DFT results

* orthorhombic PtOF2 (space group Pca2_1), hole carriers: HSE06 + spin-orbit coupling (remark: The holes are so heavy that they may hop rather than move in bands, which the calculation assumes) highest power factor normalised by the relaxation time at 300 K 7.2 ×10¹⁰ W/(m K² s), highest power factor normalised by the relaxation time at 600 K 10 ×10¹⁰ W/(m K² s), highest power factor normalised by the relaxation time at 900 K 11 ×10¹⁰ W/(m K² s)
* monoclinic Mg2ScTa3N6 (space group C2/m): r2SCAN meta-GGA N(E_F) 0.30 per eV per atom
* tetragonal Ti3Fe2In (space group P4/mmm): N12 DOS within ~0.4 eV of E_F 0.745 states/eV per atom
* D022 TaAl3: r²SCAN + spin-orbit coupling (remark: The undoped crystal's own electrons and holes change the coefficient by 10 μV/K or more up to 10²¹ per cm³ at 300 K, up to 10²¹ at 600 K and up to 10²¹ at 900 K, and the second set's often at heavier doping and lower temperature too. Those values, of which some even have their sign reversed, hang on the overlap, and on giving electrons and holes the same relaxation time. HSE06 gives these bands no gap) thermoelectric power of the undoped crystal at 300 K -13 μV/K, thermoelectric power of the undoped crystal at 600 K -7 μV/K, thermoelectric power of the undoped crystal at 900 K -7 μV/K
* P42/mnm V8N(100) on P213 CoSi(100): r²SCAN+rVV10 separation work 5.03 J m-2, minimum distance across the interface d_min 2.25 Å, contact potential difference (CPD) 0.27 eV
* triclinic SrWN3 (space group P1): HSE06 + spin-orbit coupling thermoelectric power of the undoped crystal at 900 K -467 μV/K
* monoclinic Pd3V4Te16 (space group C2/m): r²SCAN+rVV10 average QTAIM atomic volume of Pd 17.8 Å^3, average QTAIM atomic volume of V 11.2 Å^3, average QTAIM atomic volume of Te 31.4 Å^3
* L12 TiPd3 (space group Pm-3m), -0.75% (111) biaxial strain: HSE06 hybrid DFT lowest optical-branch frequency at the BZ center (negative for an imaginary mode) 126.4 cm⁻¹
* monoclinic Na4ScNp3N8 (space group C2/m): r2SCAN meta-GGA principal component of the electric field gradient at the scandium site 4.45 ×10²¹ V/m², asymmetry parameter of the electric field gradient at Sc 0.73, magnitude of the Sc quadrupole coupling constant 23.7 MHz, max. NQR freq. (Sc) 4.78 MHz
* GaAl3As3Sb (space group P3m1): B1WC calculated minimum direct band gap 0.984 eV
* P4/nmm BiOCl(001) on Pm-3m SrTiO3(100): r²SCAN+rVV10 separation work 0.570 J m-2, minimum distance across the interface d_min 2.70 Å, interface dipole -0.814 eV
* monoclinic Zr2IrPd (space group P2_1/m): r2SCAN meta-GGA mean atomic volume 19 Å³/atom